Simulation summary

Formula  Symmetry  Functional  Spectral extent of optical hyperbolicity [eV]  Absorptive part ε<sub>2</sub> of the interband dielectric function averaged from 800 to 2500 nm
orthorhombic ZnPd<sub>3</sub>La<sub>4</sub>  No. 25  r2SCAN meta-GGA  0.00  36
Ag3Ga3Sn  P63/mmc  r2SCAN meta-GGA  0.00  69
orthorhombic Ga<sub>2</sub>InY<sub>6</sub>  No. 71  r2SCAN meta-GGA  0.00  34
TaS2  R-3m  r2SCAN+rVV10  0.51  4.4
monoclinic Al<sub>5</sub>Ga<sub>2</sub>  No. 15  r2SCAN meta-GGA  0.00  82
Rh5Pd  Cmmm  r2SCAN meta-GGA  0.00  82
rhombohedral Cu<sub>2</sub>RuMgY<sub>4</sub>  No. 166  r2SCAN meta-GGA  0.00  28
hexagonal Ni<sub>2</sub>Mg  No. 194  r2SCAN meta-GGA  0.00  44
tetragonal BiIn<sub>2</sub>Mg<sub>2</sub>  No. 127  r2SCAN+rVV10  0.00  83
tetragonal Pd<sub>3</sub>NiSr<sub>2</sub>Ge<sub>4</sub>  No. 115  r2SCAN meta-GGA  0.00  36
monoclinic AlGaAu<sub>3</sub>Cu  No. 11  r2SCAN meta-GGA  0.00  60
orthorhombic TiHf<sub>2</sub>MgN<sub>4</sub>  No. 74  r2SCAN meta-GGA  0.00  8.5
tetragonal Pd<sub>8</sub>Se  No. 139  r2SCAN meta-GGA  0.00  80
hexagonal Ni<sub>4</sub>LaBaSi<sub>2</sub>  No. 187  r2SCAN meta-GGA  0.26  18
tetragonal AlCu<sub>2</sub>MgLa  No. 119  r2SCAN meta-GGA  0.00  39
tetragonal Au<sub>2</sub>Cs<sub>3</sub>I<sub>7</sub>  No. 139  r2SCAN+rVV10  0.89  4.1
monoclinic La<sub>6</sub>As<sub>3</sub>TeS<sub>2</sub>  No. 12  r2SCAN+rVV10  0.00  1.3
ZrTiPd  I4mm  r2SCAN meta-GGA  0.00  40
orthorhombic CuY<sub>2</sub>Ge<sub>6</sub>  No. 38  r2SCAN meta-GGA  0.00  51
orthorhombic GaAgCa<sub>3</sub>  No. 63  r2SCAN meta-GGA  0.00  29
tetragonal In<sub>2</sub>Mg<sub>6</sub>Ca  No. 123  r2SCAN meta-GGA  0.00  53
tetragonal In<sub>8</sub>PtMg<sub>2</sub>  No. 123  r2SCAN meta-GGA  0.00  79
orthorhombic SnNiCu<sub>2</sub>  No. 59  r2SCAN meta-GGA  0.00  26
orthorhombic Pd<sub>2</sub>CaP  No. 63  r2SCAN meta-GGA  0.00  23
monoclinic Y<sub>5</sub>SbS<sub>5</sub>  No. 12  r2SCAN+rVV10  0.00  4.7
trigonal In<sub>3</sub>Pd<sub>2</sub>  No. 164  r2SCAN meta-GGA  0.00  18
orthorhombic Co<sub>5</sub>Sc<sub>2</sub>B<sub>4</sub>  No. 69  r2SCAN meta-GGA  0.00  39
tetragonal Sn<sub>2</sub>InAgBa  No. 107  r2SCAN meta-GGA  0.00  24
monoclinic Ga<sub>2</sub>In<sub>2</sub>Ag<sub>7</sub>  No. 12  r2SCAN meta-GGA  0.00  61
tetragonal NiCeSi  No. 109  r2SCAN meta-GGA  0.00  40
tetragonal Bi<sub>2</sub>PdCa  No. 129  r2SCAN+rVV10  0.00  44
La4Mg3Sn  R-3m  r2SCAN meta-GGA  0.00  33